Gd2Ni2Al (Immm) by r²SCAN+rVV10 (remark: the magnetic order is undecided) -> total spin moment 0.00 μB/formula unit
Na2Mn3PdO6 (P-1) by PBE+U (remark: another spin order may be lower) -> total spin moment 9.0 μB/formula unit
Ca2BiO2(AsO4) (Cmc2_1) by r²SCANh -> total spin moment 0.00 μB/formula unit
Al2CoRh3Ni2 (Fmmm) by AM05+SOC (remark: another spin order may be lower) -> total spin moment 2.18 μB/formula unit